DFT results

We ran r2SCAN on MnNi4Al (C2/m) and found that its plasma frequency is 3.60 eV, its rms Fermi velocity is 3.19 ×10⁵ m/s, its resistivity times mean free path is 12.9 ×10⁻¹⁶ Ω m², its lowest plasma frequency is 2.49 eV, its highest plasma frequency is 4.24 eV and its resistivity times mean free path along best axis is 9.56 ×10⁻¹⁶ Ω m².
We ran r2SCAN on Zr2GeTe (R3m) and found that its plasma frequency is 0.96 eV, its rms Fermi velocity is 3.03 ×10⁵ m/s, its resistivity times mean free path is 173 ×10⁻¹⁶ Ω m², its lowest plasma frequency is 0.74 eV, its highest plasma frequency is 1.05 eV and its resistivity times mean free path along best axis is 144 ×10⁻¹⁶ Ω m².
We ran r2SCAN on IrNiMg2As2 (Ibam) and found that its plasma frequency is 2.74 eV, its rms Fermi velocity is 3.60 ×10⁵ m/s, its resistivity times mean free path is 26.0 ×10⁻¹⁶ Ω m², its lowest plasma frequency is 2.55 eV, its highest plasma frequency is 2.84 eV and its resistivity times mean free path along best axis is 22.1 ×10⁻¹⁶ Ω m².
When GaZnAu2Cu (P2_1/m) is calculated with r2SCAN, the plasma frequency is 5.90 eV, the rms Fermi velocity is 9.49 ×10⁵ m/s, the resistivity times mean free path is 14.3 ×10⁻¹⁶ Ω m², the lowest plasma frequency is 5.65 eV, the highest plasma frequency is 6.04 eV and the resistivity times mean free path along best axis is 13.6 ×10⁻¹⁶ Ω m².
We ran r2SCAN+rVV10 on Bi2Ba7SbO2 (I4/mmm) and found that its plasma frequency is 1.79 eV, its rms Fermi velocity is 3.27 ×10⁵ m/s, its resistivity times mean free path is 52.8 ×10⁻¹⁶ Ω m², its lowest plasma frequency is 1.15 eV, its highest plasma frequency is 2.03 eV and its resistivity times mean free path along best axis is 41.1 ×10⁻¹⁶ Ω m².
We ran r2SCAN on In3Mg2La (P6_3/mmc) and found that its plasma frequency is 4.34 eV, its rms Fermi velocity is 6.24 ×10⁵ m/s, its resistivity times mean free path is 17.2 ×10⁻¹⁶ Ω m², its lowest plasma frequency is 3.85 eV, its highest plasma frequency is 5.17 eV and its resistivity times mean free path along best axis is 12.4 ×10⁻¹⁶ Ω m².